Simulation summary

C3Te2 (Cmce), P = 2 GPa by LDA → theoretical band-gap energy 0.00 eV